Simulation summary

LiSr3IrO6 (space group C2/c, monoclinic)
functional: r2SCAN
avg. on-site spring constant k of Li: 34 N/m
avg. on-site spring constant k of Sr: 125 N/m
avg. on-site spring constant k of Ir: 686 N/m
avg. on-site spring constant k of O: 166 N/m

LiZnPS4 (space group I-4)
functional: r2SCAN
avg. on-site spring constant k of Li: 46 N/m
avg. on-site spring constant k of Zn: 107 N/m
avg. on-site spring constant k of P: 375 N/m
avg. on-site spring constant k of S: 162 N/m

lead hydroxychloride (space group C2/m, monoclinic)
functional: r²SCAN+rVV10
avg. on-site spring constant k of Pb: 100 N/m
avg. on-site spring constant k of O: 346 N/m
avg. on-site spring constant k of H: 275 N/m
avg. on-site spring constant k of Cl: 35 N/m

BiCO3 (space group R-3m, rhombohedral)
functional: r²SCAN+rVV10
avg. on-site spring constant k of Bi: 121 N/m
avg. on-site spring constant k of C: 900 N/m
avg. on-site spring constant k of O: 384 N/m